Calculated properties

We ran r2SCAN+rVV10 on Ba2TaAs3 (space group Cmcm) and found that its density of states at the Fermi level with spin-orbit coupling is 0.31 per eV per atom.
We ran r2SCAN+rVV10 on monoclinic Ba₂PtIn (space group Cm) and found that its density of states at the Fermi level with spin-orbit coupling is 0.88 per eV per atom.
We ran r²SCAN on tetragonal HfCuAl₂ (space group P4/mmm) and found that its density of states at the Fermi level with spin-orbit coupling is 0.32 per eV per atom and its cohesive energy with SOC is 4.66 eV/atom.
When tetragonal NbPd₆Au (space group P4/mmm) is calculated with r²SCAN, the density of states at the Fermi level with spin-orbit coupling is 0.50 per eV per atom.
We ran r²SCAN on orthorhombic Hf₂Co₂Ni (space group Immm) and found that its density of states at the Fermi level with spin-orbit coupling is 0.73 per eV per atom and its cohesive energy with SOC is 5.43 eV/atom.
When orthorhombic Ba₃Mg₄Sn₄ (space group Immm) is calculated with r²SCAN, the density of states at the Fermi level with spin-orbit coupling is 0.12 per eV per atom.
When tetragonal HfSiS (space group P4/nmm) is calculated with r²SCAN, the density of states at the Fermi level with spin-orbit coupling is 0.11 per eV per atom and the cohesive energy with SOC is 5.79 eV/atom.
When monoclinic Hf₂ZrNiPd₃As₄ (space group Pm) is calculated with r²SCAN, the density of states at the Fermi level with spin-orbit coupling is 0.09 per eV per atom.
When monoclinic Cu₃Au₇ (space group C2/m) is calculated with r²SCAN, the density of states at the Fermi level with spin-orbit coupling is 0.28 per eV per atom.
When Sc2Pd2Au (space group C2/c) is calculated with r²SCAN, the density of states at the Fermi level with spin-orbit coupling is 0.52 per eV per atom.
We ran r²SCAN on tetragonal La₂Ir₄Ga₃Sb (space group P4̄m2) and found that its density of states at the Fermi level with spin-orbit coupling is 0.44 per eV per atom.
We ran r²SCAN on Nd5Ir2 (space group C2/c) and found that its density of states at the Fermi level with spin-orbit coupling is 0.94 per eV per atom.
We ran r²SCAN on hexagonal Mg₁₄HfBi (space group P6̄m2) and found that its density of states at the Fermi level with spin-orbit coupling is 0.49 per eV per atom.
We ran r²SCAN on orthorhombic Hf₆ZrAl (space group Amm2) and found that its density of states at the Fermi level with spin-orbit coupling is 0.90 per eV per atom and its cohesive energy with SOC is 5.74 eV/atom.
We ran r²SCAN on monoclinic Na₂NpHfS₄ (space group P2/m) and found that its density of states at the Fermi level with spin-orbit coupling is 0.34 per eV per atom.
When monoclinic Sr₄PtAg (space group C2/c) is calculated with r²SCAN, the density of states at the Fermi level with spin-orbit coupling is 0.61 per eV per atom.